PET-OMAD-S (machine-learned potential) gives VLaO4 (space group P4/nbm, No. 125) a cell volume of 162.2 Å³ and a number of formula units Z of 2.

GGA-PBEsol predicts that ordered CdS0.5Se0.5 (space group P3m1, No. 156) has a cell volume of 423.7 Å³ and a number of atoms in the cell of 16.

PET-MAD-S 1.6 (machine-learned potential) predicts that NbTaZr2Ge2 (space group P-4m2, No. 115) has a cell volume of 112.6 Å³ and a number of formula units Z of 1.

SevenNet-l3i5 (machine-learned potential) predicts that SnCuF6 (space group P-1, No. 2) has a cell volume of 115.1 Å³, a number of formula units Z of 1 and a volume per atom of 14.39 Å³.

MS1 predicts that In2Al3N4Sb (space group Imm2) has a cell volume of 302.0 Å³ and a number of formula units Z of 2.

vdW-DF3-opt2 gives TaNb2N3 (space group P63/mmc) a cell volume (Z = 2) of 127.4 Å³ and a volume per atom of 10.62 Å³.

HSE06 gives GaCuHf (space group P6_3/mmc, No. 194) a cell volume (Z = 2) of 97.81 Å³ and a volume per atom of 16.30 Å³.

r²SCAN+SOC gives Al4Cu2MoNb (space group C2, No. 5) a cell volume (Z = 6) of 699.6 Å³ and a volume per atom of 14.57 Å³.

r²SCAN gives RbLuO2 (space group R-3m) a cell volume (hexagonal axes) of 194.9 Å³, a number of atoms in the cell of 12 and a volume per atom of 16.24 Å³.

r²SCAN gives NbRa2F8 (space group Cm, No. 8) a cell volume of 363.7 Å³, a number of atoms in the cell of 22 and a volume per atom of 16.53 Å³.

OFR2 predicts that RhOsLa2Si4 (space group Amm2, No. 38) has a cell volume of 300.5 Å³, a number of formula units Z of 2 and a volume per atom of 18.78 Å³.

MACE-MPA-0 (machine-learned potential) gives CoHfP (space group P-62m, No. 189) a cell volume (9 atoms) of 122.4 Å³.

LDA predicts that Fe2Sb2PS (space group Pm, No. 6) has a cell volume (Z = 1) of 95.22 Å³.

vdW-DF-cx predicts that KInTe2O6 (space group Pnma, No. 62) has a cell volume (40 atoms) of 627.6 Å³.

r²SCAN predicts that Au3AgLa6 (space group P2_1/m, No. 11) has a cell volume (Z = 2) of 592.0 Å³ and a volume per atom of 29.60 Å³.

HSE06 predicts that SnMg2Rb4Si (space group Amm2, No. 38) has a cell volume of 657.6 Å³ and a number of formula units Z of 2.

vdW-DF-cx predicts that zvyagintsevite (PbPd3) has a cell volume (4 atoms) of 66.32 Å³.

MACE-MPA-0+D3(BJ) (machine-learned potential) predicts that VGaO4 (space group I-4, No. 82) has a cell volume of 240.5 Å³ and a number of formula units Z of 2.

SG4 gives SnZr (space group Cmcm, No. 63) a cell volume of 179.0 Å³ and a number of atoms in the cell of 8.

r²SCAN predicts that LaYMg4Cd2 (space group P4/mmm) has a cell volume (Z = 1) of 192.2 Å³.

r²SCAN predicts that Ag2Hg (space group Immm) has a cell volume (6 atoms) of 112.3 Å³ and a volume per atom of 18.71 Å³.

r²SCAN gives V2C (space group P-3m1, No. 164) a cell volume of 32.34 Å³ and a number of atoms in the cell of 3.

r²SCAN+rVV10 predicts that CrNi2Te3 (space group P6_3/mmc, No. 194) has a cell volume of 237.2 Å³ and a number of atoms in the cell of 12.

PET-OMat-S (machine-learned potential) gives Mn3NbHf2 (space group P4/mmm, No. 123) a cell volume (6 atoms) of 92.09 Å³.